r2SCAN+rVV10 with HSE06 band edges gives Vac(I) in ScI3 (R-3) (growth conditions giving the lowest defect formation energy) a formation energy (E_F = E_g/2) of 0.32 eV. r2SCAN+rVV10 with HSE06 band edges predicts that Se(S) in Mg4TeSe2S (P-4m2) (growth conditions giving the lowest defect formation energy) (remark: Its formation energy is below zero at every Fermi level, so either the crystal takes up this defect in bulk, or a competing phase that would limit it isn't listed) has a formation energy (E_F = E_g/2) of -0.16 eV. r2SCAN with HSE06 band edges predicts that Cr(Mg) in alpha-MgAgSb (growth conditions giving the lowest defect formation energy) (remark: further charges may be stable) has a formation energy (E_F = E_g/2) of 0.69 eV. r2SCAN with HSE06 band edges gives La on Ca's site in SrCaSi (Pnma) (in the growth that favours it most) (remark: further charges may be stable) a formation energy (E_F = E_g/2) of -0.11 eV. r2SCAN with HSE06 band edges predicts that Li(Zn) in K2Zn(H2P2O7)2·2H2O (P-1) (growth conditions giving the lowest defect formation energy) has a formation energy (E_F = E_g/2) of 0.34 eV. r2SCAN with HSE06 band edges predicts that H(i) in rhombohedral LaGaO3 (R-3c) (growth conditions giving the lowest defect formation energy) has a formation energy (E_F = E_g/2) of 1.56 eV. r2SCAN with HSE06 band edges predicts that interstitial H in Na2PdP2O7 (C2/c) (in the growth that favours it most) has a formation energy (E_F = E_g/2) of 1.41 eV. r2SCAN with HSE06 band edges gives interstitial Cl in wurtzite AlN (P63mc) (in the growth that favours it most) a formation energy (E_F = E_g/2) of 9.05 eV.